First-principles data

Q: What does PET-MAD-S 1.6 (machine-learned potential) give for a neutral Cd vacancy (site 1 of 5) in Cd5ZnS3Se3 (Pm) (24-atom cell, from the pure elements)?
A: The ΔEf is 3.87 eV.